Task: estimate the optB88-vdW result for TaGaAl$_{2}$ (I4/mmm).
Answer: volume of the conventional unit cell 128.5 Å³ and number of atoms in the cell 8

Task: estimate the DFT (r2SCAN) result for CaPt$_{2}$GaSi (P4/nmm).
Answer: unit cell volume 179.5 Å³ and number of atoms in the cell 10

Task: estimate the DFT (r2SCAN) result for Hf$_{3}$ZrGe$_{2}$ (Fmm2).
Answer: cell volume V 465.8 Å³ and number of formula units Z 4

Task: estimate the PET-MAD-S 1.6 (machine-learned potential) result for ZnSiCl$_{6}$ (R$\bar{3}$).
Answer: cell volume V (hexagonal axes) 489.2 Å³ and number of formula units Z 3

Task: estimate the hybrid DFT (HSE06) result for CoTiAs$_{2}$O$_{6}$ (I$\bar{4}$2d).
Answer: volume of the unit cell (80 atoms) 1167 Å³ and volume per atom 14.59 Å³

Task: estimate the r2SCAN+rVV10 result for GeSi$_{2}$ (C222$_{1}$).
Answer: unit cell volume 270.1 Å³, number of formula units Z 4 and volume per atom 22.51 Å³

Task: estimate the DFT (r2SCAN) result for IrAl$_{2}$ (Fm$\bar{3}$m).
Answer: unit cell volume (Z = 4) 200.4 Å³ and volume per atom 16.70 Å³

Q: What does r2SCAN+U+rVV10 give for CuSO$_{4}$ (P$\bar{1}$)?
A: The conventional cell volume (Z = 2) is 141.0 Å³.